First-principles data

Task: estimate the r2SCAN result for FeRuP8 (C2).
Answer: E_f -0.40 eV/atom

Q: What does r²SCAN+rVV10 give for thorium oxide telluride (P4/nmm, no. 129) (nonmagnetic calculation)?
A: The E_f is -2.93 eV/atom.

Q: What does r²SCAN+rVV10 give for Na₂CuPS₄ (I4̄2m, no. 121)?
A: The E_f is -0.75 eV/atom.

Task: estimate the r²SCAN+rVV10 result for TaNCl₂ (Imm2, no. 44).
Answer: E_f -1.08 eV/atom

Task: estimate the r2SCAN result for Pb₅CuF₁₂ (Cmm2, no. 35).
Answer: E_f -2.40 eV/atom

Task: estimate the r²SCAN+rVV10 result for GeSb₄Te₄ (P3̄m1, no. 164).
Answer: E_f -0.07 eV/atom

Q: What does r²SCAN+rVV10 give for CaBeI₄ (Cmcm, no. 63)?
A: The E_f is -1.18 eV/atom.

Q: What does rev-vdW-DF2 give for Sn₂(BF₄)Cl₃ (P31m, no. 157)?
A: The E_f is -2.04 eV/atom.

Q: What does r²SCAN+U+rVV10 give for LiMnSi₂O₆ (Cmce, no. 64)?
A: The E_f is -2.69 eV/atom.

Q: What does r2SCAN give for Tb₄MgO₄Cl₆ (P3̄m1, no. 164)?
A: The E_f is -3.20 eV/atom.

Q: What does r2SCAN give for Ba₂H₂S (P3̄m1, no. 164)?
A: The E_f is -1.33 eV/atom.

Task: estimate the HSE06+D3 result for LuYCBr2 (P3m1).
Answer: E_f -1.52 eV/atom